DFT results

BaPbSi2O6 [Cmcm] by r²SCAN => effective mass of electrons along the crystallographic a axis 0.64 mₑ, electron effective mass along the c axis 0.76 mₑ, electron effective mass along b 2.0 mₑ
Ru3Ir [No. 194] by r²SCAN => density of states at the Fermi level 0.74 per eV per atom
Ti6Co7Ga16 [No. 139] by r²SCAN => net spin moment 0.1 Bohr magnetons per atom
ordered Ba0.5Ca0.5Pb2 [No. 62], +3% (010) biaxial strain by PET-OMat-S (machine-learned potential) => strain energy E_s 9.792 meV atom⁻¹, average in-plane stress (tensile positive) 1.408 GPa
Zn2CoO4 [No. 91], 600 K by r²SCAN+U => median mean free path Λ of thermal energy carriers 68 nm, thermal-conductivity-weighted median phonon group velocity 3.4 km/s, median lifetime of heat-carrying phonons 15 ps
Hf4Co3Cu [Pmm2] by r²SCAN => V_zz(Cu) 5.61 ×10²¹ V/m², Cu-site field-gradient asymmetry parameter 0.45, absolute value of eQV_zz/h at the copper nucleus 29.8 MHz, highest pure quadrupole resonance frequency of copper 15.4 MHz
NaSrAlH6 [No. 216] by r²SCAN => electron density-of-states effective mass 1.1 mₑ, N_c at 300 K 3e+19 per cm³, energy offset of the second conduction band from the first 1.83 eV, valence-band hole effective mass 0.69 mₑ, DOS effective mass m*_DOS (holes) 1.5 mₑ, 300 K effective density of valence-band states N_V 4.5e+19 per cm³
AgZrF6 [No. 2] by r²SCAN shifted to the HSE06 gap => refractive index n (λ → ∞) 1.58, ion-clamped dielectric constant 2.50, RI at 589 nm 1.62, birefringence Δn at long wavelengths 0.122, birefringence value (Δn) at λ = 589 nm 0.152, V-number 17
HgPdTe [No. 62] by r²SCAN => net spin moment 0.0 Bohr magnetons per atom
Zr4Ti7VMo4 [I4mm], close pair by r²SCAN+D3(BJ)-ATM+SOC (remark: doubtful: it includes the strain energy of another functional's geometry) => energy change ΔE on forming the pair from isolated defects 0.114 eV
LaRuRhSi2 [I-4m2] by r²SCAN => ε_2^inter(0.5 eV) 21, ε_2^inter(0.75 eV) 26, ε_2^inter(1 eV) 22, ε_2^inter(1.25 eV) 15, ε_2^inter(1.5 eV) 15, ε_2^inter(2 eV) 17
ordered Cd0.5Zn0.5Te [No. 115] by r²SCAN => net spin moment 0.0 Bohr magnetons per atom